Calculated properties

Formula	Space group	System	Functional	Remark	Result
Im-3m Cs(111)/P6_3/mmc Na3P(0001) stack	-	-	r2SCAN+rVV10	this method failed a lab check: work of separation	work of separation 0.21 J/m²
TiCoAl	Pnma	-	r2SCAN	-	interband ε2 (3 eV) 16; interband ε2 (5 eV) 7.2
zirconium titanium nitride (ZrTi3N4)	Pm-3m	(100) face, terminated by ZrTiN2 over Ti2N2	r2SCAN	-	work function 2.17 eV
HfGeTe3	Pnma	-	r2SCAN+rVV10	-	bulk over shear modulus 1.54; longitudinal sound speed 2.49 km/s; transverse sound speed 1.47 km/s; mean sound speed 1.63 km/s; Debye temperature 153 K; minimum lattice thermal conductivity 0.30 W/(m K)
LiLa2Rh4P3	P-4m2	-	r2SCAN	-	theoretical band gap 0.00 eV
CsKZrSe3	C2/c	-	r2SCAN+rVV10 shifted to the HSE06 gap	-	theoretical onset above band gap 0.16 eV; onset of direct absorption at 10 per μm 2.89 eV; direct absorption at 589 nm 0.00 per μm; efficiency of an ideal solar cell 0.5 μm thick by direct absorption 10.5 %
W3MoSe8	P-6m2	Bi on Se's site	r2SCAN+rVV10, against HSE06's band edges	-	defect's acceptor level, above the valence-band top 0.20 eV; defect's deepest level, from the nearer band edge 0.20 eV; peak of the defect's emission 1.16 eV; defect's classical barrier to capture 5.07 eV
Cu3Cr4(PO4)6	P-1	-	r2SCAN+U	-	mean Bader basin volume (Cu) 10.2 Å³; mean Bader basin volume (Cr) 7.7 Å³; mean Bader basin volume (P) 2.7 Å³; mean Bader basin volume (O) 13.2 Å³